DFT results

cubic Ag3 As1 O4 in #218 by r2SCAN meta-GGA → D_calc 6.64 g cm⁻³, formation energy with respect to competing phases 9 meV/atom, cohesive energy per atom 3.60 eV/atom; vs observed: density 6.657 g/cm³ (298 K)
cubic BP, at p = 10 GPa by DFT (PBEsol) → reciprocal of the direction-averaged inverse hole effective mass 0.279 m_e, G_VRH 175.4 GPa, isotropic Young's modulus in the Voigt–Reuss–Hill (VRH) scheme 409.7 GPa, c11 389.8 GPa, c12 113.7 GPa; vs observed: BP (F-43m) at ambient pressure: shear modulus 136 GPa, Young's modulus 324 GPa; BP (zincblende, F-43m) at ambient pressure: C11 315 GPa, C12 100 GPa (298 K, Brillouin scattering)
monoclinic B2 Li2 Mn3 O7 in #9 by r2SCAN meta-GGA → V/N 9.4 Å^3/atom
orthorhombic Li3 Si1 in #65 by DFT (PBE) → D_calc 1.25 g cm⁻³, cohesive energy per atom 2.57 eV/atom, density of states at the Fermi level 0.27 per eV per atom
tetragonal Ge3 La1 Ni1 in #107 by r2SCAN meta-GGA → magnetic moment 0.00 μ_B/atom
monoclinic Bi1 Te2 in #12 by r2SCAN+rVV10 → D_calc 7.35 g cm⁻³, cohesive energy per atom 2.68 eV/atom, density of states at the Fermi level 0.134 per eV per atom
cubic Li1 Pt2 Sc1 in #225, wavelength: 633, thickness: 10 by DFT (PBEsol) → minimum ħω_p over polarizations 5.86 eV, principal plasma energy ratio ħω_p,mid/ħω_p,max 1, optical reflectance for 633 nm light 74 %, −ε_1/ε_2 at 633 nm 1.23, lightness L* 85, CIELAB a* -2
tetragonal As1 Ge1 Ta1 in #129 by r2SCAN meta-GGA → shear modulus 106 GPa, Young's modulus E 261 GPa